DFT results

With r²SCAN, we obtain for Sr2Pt4Si3Sb in P-4m2 a states at Fermi level with spin-orbit coupling of 0.41 per eV per atom.
With r²SCAN, we obtain for the (001) surface of La5N4F in Immm (ending in half a plane of LaF over N) a work function of 2.10 eV.
Calculations on Sc6SbSe4 in Cmcm with GGA-PBEsol yield a calculated band gap of 0.00 eV.
Calculations on Sn2Zr2S7Se in P3m1 with mTASK yield an onset of strong absorption (10 per μm) of 2.531 eV, a reflectance at 589 nm of 25.07 %, a refractive index at 589 nm of 3.003, an extinction coefficient at 589 nm of 0.068, a refractive index at 193 nm of 2.615 and an extinction coefficient at 193 nm of 1.359.
Calculations on a Se_S center (site 2 of 3) in diarsenic pentasulfide in C2/c (10% Se doping) with r2SCAN+D3(BJ) yield a lattice constant a of 14.30 Å, a lattice constant b of 8.665 Å, a lattice constant c of 6.254 Å, a mean distance from the doped site to its nearest neighbour of 2.135 Å and a change in volume per atom of 1.638 %.
With r2SCAN with spin–orbit coupling, we obtain for Y6PdBr10 in P-1 (remark: The undoped crystal's own electrons and holes change the coefficient by 10 μV/K or more up to 10¹⁹ per cm³ at 600 K and up to 10²⁰ at 900 K, and the second set's often at heavier doping and lower temperature too. Those values, of which some even have their sign reversed, hang on the gap, and on giving electrons and holes the same relaxation time. r2SCAN usually makes a gap too narrow. HSE06 gives these bands a gap of 0.72 eV) a undoped conductivity over relaxation time (best conducting, 300 K) of 0.00048 ×10¹⁸ per Ω m s, a undoped conductivity over relaxation time (best conducting, 600 K) of 0.12 ×10¹⁸ per Ω m s, a undoped conductivity over relaxation time (best conducting, 900 K) of 0.89 ×10¹⁸ per Ω m s, a undoped conductivity over relaxation time (second, 300 K) of 0.00039 ×10¹⁸ per Ω m s, a undoped conductivity over relaxation time (second, 600 K) of 0.10 ×10¹⁸ per Ω m s and a undoped conductivity over relaxation time (second, 900 K) of 0.81 ×10¹⁸ per Ω m s.
Calculations on Sr2Au2Pb in Cmmm with r²SCAN yield an absorption of a small sphere in water (400 to 700 nm) of 24 μm²/μm³ and an absorption of a small sphere in water (700 to 1350 nm) of 9.0 μm²/μm³.
With GGA-PBEsol, we obtain for a thin (110)-oriented layer of Sc3AuAl2 (approximately 10 Å thick, with Zn on the outermost Al sites) a work function of 3.73 eV.
With r²SCAN, we obtain for MgNiRh4Al2 in P4/mmm a magnetisation of 0.25 T and a spin polarisation at Fermi level of -10 %.
With HSE06 with spin–orbit coupling, we obtain for mobile holes (h⁺) in Sr3Ga2N4 in C2/c a Seebeck coefficient at 900 K (doping 1e+18 per cm³) of 703 μV/K, a Seebeck coefficient at 900 K (doping 1e+19 per cm³) of 505 μV/K, a Seebeck coefficient at 900 K (doping 1e+20 per cm³) of 311 μV/K and a Seebeck coefficient at 900 K (doping 1e+21 per cm³) of 147 μV/K.
With r2SCAN+rVV10, we obtain for amorphous 76Al2O3-24Ta2O5 (mol%) (remark: a learned potential made the glass; this method failed its lab check; its conductivities tend to be low) a Allen-Feldman thermal conductivity (100 K) of 0.414 W/(m K), a Allen-Feldman thermal conductivity (150 K) of 0.638 W/(m K), a Allen-Feldman thermal conductivity (200 K) of 0.812 W/(m K), a Allen-Feldman thermal conductivity (250 K) of 0.943 W/(m K), a Allen-Feldman thermal conductivity (400 K) of 1.17 W/(m K) and a Allen-Feldman thermal conductivity (500 K) of 1.24 W/(m K).
With r2SCAN+rVV10, we obtain for SrBi3O6 in R-3 (remark: only rough, in a semimetal) a ratio of the second-greatest to the greatest of the three principal plasma energies of 0.18.